DFT results

tetragonal Ag4LaSr3 (space group P4/mmm)
functional: r2SCAN
principal component of the electric field gradient at the lanthanum site: 1.09 ×10²¹ V/m²
asymmetry parameter η of the La EFG tensor: 0.00
magnitude of C_Q(La): 5.43 MHz
La NQR frequency ν_NQR (highest line): 1.16 MHz

CaTa2O6 (space group Pm-3)
functional: r2SCAN
principal component of the electric field gradient at the tantalum site: -1.49 ×10²¹ V/m²
asymmetry parameter η of the Ta EFG tensor: 0.00
magnitude of C_Q(Ta): 114 MHz
Ta NQR frequency ν_NQR (highest line): 24.4 MHz

YSe3 (space group C2)
functional: r2SCAN+rVV10
principal component of the electric field gradient at the yttrium site: -2.44 ×10²¹ V/m²
asymmetry parameter η of the Y EFG tensor: 0.67

monoclinic F8MgTl2 (space group C2/m)
functional: r2SCAN
principal component of the electric field gradient at the thallium site: -18.5 ×10²¹ V/m²
asymmetry parameter η of the Tl EFG tensor: 0.75
principal component of the electric field gradient at the magnesium site: -1.28 ×10²¹ V/m²
asymmetry parameter η of the Mg EFG tensor: 0.53
magnitude of C_Q(Mg): 6.17 MHz
Mg NQR frequency ν_NQR (highest line): 1.76 MHz

monoclinic CuN4O10 (space group P2_1/m)
functional: r2SCAN+U+rVV10
principal component of the electric field gradient at the copper site: -14.9 ×10²¹ V/m²
asymmetry parameter η of the Cu EFG tensor: 0.05
magnitude of C_Q(Cu): 79.3 MHz
Cu NQR frequency ν_NQR (highest line): 39.6 MHz

tetragonal CoRhV2 (space group P4/mmm)
functional: r2SCAN
principal component of the electric field gradient at the vanadium site: 1.11 ×10²¹ V/m²
asymmetry parameter η of the V EFG tensor: 0.00
magnitude of C_Q(V): 1.39 MHz
V NQR frequency ν_NQR (highest line): 0.299 MHz
principal component of the electric field gradient at the cobalt site: -0.51 ×10²¹ V/m²
asymmetry parameter η of the Co EFG tensor: 0.00

trigonal AuPdSn2 (space group P-3m1)
functional: r2SCAN
principal component of the electric field gradient at the palladium site: -6.06 ×10²¹ V/m²
asymmetry parameter η of the Pd EFG tensor: 0.00
magnitude of C_Q(Pd): 96.8 MHz
Pd NQR frequency ν_NQR (highest line): 29.0 MHz
principal component of the electric field gradient at the tin site: 3.15 ×10²¹ V/m²
asymmetry parameter η of the Sn EFG tensor: 0.00

monoclinic CoF3O (space group C2/m)
functional: r2SCAN+U+rVV10
principal component of the electric field gradient at the cobalt site: -26.1 ×10²¹ V/m²
asymmetry parameter η of the Co EFG tensor: 0.23
magnitude of C_Q(Co): 265 MHz
Co NQR frequency ν_NQR (highest line): 56.5 MHz
principal component of the electric field gradient at the oxygen site: 13.8 ×10²¹ V/m²
asymmetry parameter η of the O EFG tensor: 0.11

tetragonal Mn4Pt15Zn (space group P4/mmm)
functional: r2SCAN
principal component of the electric field gradient at the zinc site: 0.14 ×10²¹ V/m²
asymmetry parameter η of the Zn EFG tensor: 0.00
magnitude of C_Q(Zn): 0.417 MHz
Zn NQR frequency ν_NQR (highest line): 0.125 MHz

triclinic Ag2F3O2 (space group P-1)
functional: r2SCAN
principal component of the electric field gradient at the silver site: -6.68 ×10²¹ V/m²
asymmetry parameter η of the Ag EFG tensor: 0.51
principal component of the electric field gradient at the oxygen site: 15.4 ×10²¹ V/m²
asymmetry parameter η of the O EFG tensor: 0.11
magnitude of C_Q(O): 9.52 MHz
O NQR frequency ν_NQR (highest line): 2.85 MHz

Mg5Ni6Ge (space group Immm)
functional: r2SCAN
principal component of the electric field gradient at the germanium site: -1.82 ×10²¹ V/m²
asymmetry parameter η of the Ge EFG tensor: 0.67
magnitude of C_Q(Ge): 8.61 MHz
Ge NQR frequency ν_NQR (highest line): 1.38 MHz

orthorhombic Li2S2O6·2H2O (space group Pnma)
functional: r2SCAN+rVV10
principal component of the electric field gradient at the lithium site: 0.145 ×10²¹ V/m²
asymmetry parameter η of the Li EFG tensor: 0.29
magnitude of C_Q(Li): 0.140 MHz
Li NQR frequency ν_NQR (highest line): 0.071 MHz

FeGa2S4 (space group P-3m1)
functional: r2SCAN+rVV10
principal component of the electric field gradient at the iron site: -15.3 ×10²¹ V/m²
asymmetry parameter η of the Fe EFG tensor: 0.25
principal component of the electric field gradient at the gallium site: -6.80 ×10²¹ V/m²
asymmetry parameter η of the Ga EFG tensor: 0.05
magnitude of C_Q(Ga): 28.1 MHz
Ga NQR frequency ν_NQR (highest line): 14.1 MHz

Sr2NiGe3 (space group Fmmm)
functional: r2SCAN
principal component of the electric field gradient at the nickel site: 1.82 ×10²¹ V/m²
asymmetry parameter η of the Ni EFG tensor: 0.47
magnitude of C_Q(Ni): 7.14 MHz
Ni NQR frequency ν_NQR (highest line): 3.70 MHz

triclinic C16H15NO2S (space group P-1)
functional: r2SCAN+rVV10
principal component of the electric field gradient at the nitrogen site: -7.13 ×10²¹ V/m²
asymmetry parameter η of the N EFG tensor: 0.73
magnitude of C_Q(N): 3.52 MHz
N NQR frequency ν_NQR (highest line): 3.28 MHz
principal component of the electric field gradient at the sulfur site: 20.8 ×10²¹ V/m²
asymmetry parameter η of the S EFG tensor: 0.41

monoclinic Ag2Ga5Zn (space group C2/m)
functional: r2SCAN
principal component of the electric field gradient at the zinc site: -3.45 ×10²¹ V/m²
asymmetry parameter η of the Zn EFG tensor: 0.10
magnitude of C_Q(Zn): 10.2 MHz
Zn NQR frequency ν_NQR (highest line): 3.05 MHz

tetragonal CrRh6Ru (space group P4/mmm)
functional: r2SCAN
principal component of the electric field gradient at the chromium site: -0.65 ×10²¹ V/m²
asymmetry parameter η of the Cr EFG tensor: 0.00
magnitude of C_Q(Cr): 2.35 MHz
Cr NQR frequency ν_NQR (highest line): 1.18 MHz
principal component of the electric field gradient at the ruthenium site: 2.11 ×10²¹ V/m²
asymmetry parameter η of the Ru EFG tensor: 0.00

hexagonal CdLaPd (space group P-62m)
functional: r2SCAN
principal component of the electric field gradient at the lanthanum site: 3.22 ×10²¹ V/m²
asymmetry parameter η of the La EFG tensor: 0.06
magnitude of C_Q(La): 16.0 MHz
La NQR frequency ν_NQR (highest line): 3.44 MHz
principal component of the electric field gradient at the cadmium site: -2.29 ×10²¹ V/m²
asymmetry parameter η of the Cd EFG tensor: 0.94

monoclinic CCo2GeSiY2 (space group Cm)
functional: r2SCAN
principal component of the electric field gradient at the germanium site: 8.76 ×10²¹ V/m²
asymmetry parameter η of the Ge EFG tensor: 0.11
magnitude of C_Q(Ge): 41.5 MHz
Ge NQR frequency ν_NQR (highest line): 6.91 MHz
principal component of the electric field gradient at the silicon site: 4.13 ×10²¹ V/m²
asymmetry parameter η of the Si EFG tensor: 0.12

orthorhombic AlMg2 (space group Cmcm)
functional: r2SCAN
principal component of the electric field gradient at the aluminum site: 0.98 ×10²¹ V/m²
asymmetry parameter η of the Al EFG tensor: 0.19
magnitude of C_Q(Al): 3.47 MHz
Al NQR frequency ν_NQR (highest line): 1.03 MHz

triclinic Ag2SSe3SnSr (space group P1)
functional: r2SCAN+rVV10
principal component of the electric field gradient at the strontium site: -1.96 ×10²¹ V/m²
asymmetry parameter η of the Sr EFG tensor: 0.35
magnitude of C_Q(Sr): 14.5 MHz
Sr NQR frequency ν_NQR (highest line): 2.39 MHz
principal component of the electric field gradient at the tin site: -1.45 ×10²¹ V/m²
asymmetry parameter η of the Sn EFG tensor: 0.85

monoclinic La2MnO6 (space group C2/c)
functional: r2SCAN+U
principal component of the electric field gradient at the lanthanum site: -7.45 ×10²¹ V/m²
asymmetry parameter η of the La EFG tensor: 0.61
magnitude of C_Q(La): 37.1 MHz
La NQR frequency ν_NQR (highest line): 7.64 MHz
principal component of the electric field gradient at the manganese site: 7.91 ×10²¹ V/m²
asymmetry parameter η of the Mn EFG tensor: 0.12

RbLuGeSe3 (space group P21/m)
functional: r2SCAN+rVV10
principal component of the electric field gradient at the rubidium site: -3.60 ×10²¹ V/m²
asymmetry parameter η of the Rb EFG tensor: 0.39
magnitude of C_Q(Rb): 11.6 MHz
Rb NQR frequency ν_NQR (highest line): 5.95 MHz
principal component of the electric field gradient at the lutetium site: 0.94 ×10²¹ V/m²
asymmetry parameter η of the Lu EFG tensor: 0.73

orthorhombic HfRhSi2 (space group Cmcm)
functional: r2SCAN
principal component of the electric field gradient at the hafnium site: 13.1 ×10²¹ V/m²
asymmetry parameter η of the Hf EFG tensor: 0.60
magnitude of C_Q(Hf): 1066 MHz
Hf NQR frequency ν_NQR (highest line): 220 MHz
principal component of the electric field gradient at the rhodium site: 5.03 ×10²¹ V/m²
asymmetry parameter η of the Rh EFG tensor: 0.68